Compound	Theory	Remark	Vibrational contribution to the entropy at 300 K [k_B per atom]	Zero point energy E_ZP [meV atom⁻¹]
amorphous Ge22As14Te11Se53 (at.%)	r2SCAN+rVV10	a learned potential made the glass	4.96	27.0
amorphous Zr67La14B19 (at.%)	DFT-r2SCAN	a learned potential made the glass	4.31	34.1
amorphous (Al2O3)0.19(GeO2)0.083(TeO2)0.726	r2SCAN+rVV10	a learned potential made the glass	2.53	71.4
amorphous Fe62Co14Ni7B17 (at.%)	DFT-r2SCAN	a learned potential made the glass	3.10	46.3
amorphous (SiO2)0.765(Na2O)0.123(Li2O)0.111	r2SCAN+rVV10	a learned potential made the glass	1.95	93.4
amorphous Co60Zr15Si5P20 (at.%)	DFT-r2SCAN	a learned potential made the glass	3.39	40.9
amorphous Fe64Co18B10P8 (at.%)	DFT-r2SCAN	a learned potential made the glass	3.22	43.6
amorphous B49C24H17N10 at 2.634 g/cm³	r2SCAN+rVV10	a learned potential made the glass; the glass is under strong stress	0.639	170
amorphous Ni56Ta28P16 (at.%)	DFT-r2SCAN	a learned potential made the glass	3.79	36.2
amorphous Si95B5 oxide	r2SCAN+rVV10	a learned potential made the glass	1.66	106
amorphous Ge29Si13Te42Se16	r2SCAN+rVV10	a learned potential made the glass	5.04	27.2
amorphous (SiO2)0.57(HfO2)0.29(PbO)0.14	r2SCAN+rVV10	a learned potential made the glass	2.21	86.4
amorphous Hf0.64Sr0.22Sc0.14O1.286N0.282	r2SCAN+rVV10	a learned potential made the glass	2.65	63.4
amorphous SiO1.172N0.552	r2SCAN+rVV10	a learned potential made the glass	1.46	107
amorphous (ZnO)0.788(In2O3)0.212	r2SCAN+rVV10	a learned potential made the glass	2.81	57.8
amorphous H40Si37B18C5 at 2.195 g/cm³	r2SCAN+rVV10	a learned potential made the glass; the alloy has partly unmixed	1.38	156
amorphous As22Te49S29 (at.%)	r2SCAN+rVV10	a learned potential made the glass	5.22	25.9
amorphous Fe67Ta20Co13 (at.%)	DFT-r2SCAN	a learned potential made the glass; some cells are partly ordered	3.78	34.5
amorphous Si0.58Mg0.42O1.035N0.364	r2SCAN+rVV10	a learned potential made the glass	1.66	95.0
amorphous Si64B36 (at.%, mass density 2.424 g cm⁻³)	r2SCAN+rVV10	a learned potential made the glass	1.97	77.1
amorphous Fe82Si8P5Zr5	DFT-r2SCAN	a learned potential made the glass	3.42	39.2
amorphous Zr63Ta37 (at.%)	DFT-r2SCAN	a learned potential made the glass; some cells are partly ordered	4.94	22.9
amorphous (SiO2)0.71(B2O3)0.29	r2SCAN+rVV10	a learned potential made the glass	1.67	115
amorphous Ga17Te28Se55 (at.%)	r2SCAN+rVV10	a learned potential made the glass	5.27	23.6